Simulation summary

Hf2Mn2Al (P4/mbm) by r²SCAN + SOC -> μ_orb of Mn (spins ∥ a) -0.012 μ_B
Sc5FeCu4 (P4/mmm) by r²SCAN + SOC -> μ_orb of Fe (spins ∥ a) 0.057 μ_B
Sc2FePt3Si4 (P-4m2) by r²SCAN + SOC -> μ_orb of Sc (spins ∥ a) -0.002 μ_B, μ_orb of Fe (spins ∥ a) 0.081 μ_B, Fe orbital moment for magnetization along the b axis 0.072 μ_B
CoIr (C2/m) by r²SCAN + SOC -> Co orbital magnetic moment (spin quantization axis along [−0.40 0 1]) 0.097 μ_B
Ra2GdOsO6 (Fm-3m) by r²SCAN + SOC -> orbital moment of O for c-axis magnetisation 0.007 μ_B
RbKCoO3 (P21/m) by r²SCAN + SOC -> Co orbital moment for magnetization along the b axis 0.043 μ_B
MgNiRh4Al2 (P4/mmm) by r²SCAN + SOC -> orbital moment of Ni for c-axis magnetisation 0.090 μ_B, μ_orb of Ni (spins ∥ a) 0.091 μ_B
TiCrAg (P4/nmm) by r²SCAN + SOC -> orbital moment of Ti for c-axis magnetisation -0.005 μ_B, μ_orb of Ti (spins ∥ a) -0.004 μ_B
MgVNi2 (P4/mmm) by r²SCAN + SOC -> μ_orb of V (spins ∥ a) -0.004 μ_B
VNiRuAl (F-43m) by r²SCAN + SOC -> μ_orb of V (spins ∥ a) -0.011 μ_B, μ_orb of Ni (spins ∥ a) 0.032 μ_B, μ_orb of Ru (spins ∥ a) -0.009 μ_B
MnFeCoAl (F-43m) by r²SCAN + SOC -> μ_orb of Mn (spins ∥ a) 0.010 μ_B, μ_orb of Fe (spins ∥ a) 0.052 μ_B, μ_orb of Co (spins ∥ a) 0.043 μ_B
AgNi6S8 (R-3) by r²SCAN + SOC -> orbital moment of Ni for c-axis magnetisation 0.016 μ_B